We ran r²SCAN on the Y-Sc compound Y5Sc (Amm2) and found that its net magnetic moment μ is 0.68 μB/atom. When Cu2MnSiTe4(112) surface (I-42m) is calculated with r²SCAN (remark: may be polar), the surface formation energy is 0.44 J/m2. When the Au-Cu-Sn compound Au4CuSn3 (Pmm2) is calculated with WC (remark: doubtful: it includes the strain energy of another functional's geometry), the enthalpy of formation is -0.09 eV per atom. When (VO)2F4·3H2O (C2/c) is calculated with r2SCAN+U+rVV10 (remark: without LO-TO splitting), the top zone-centre optical mode is 3514 cm⁻¹.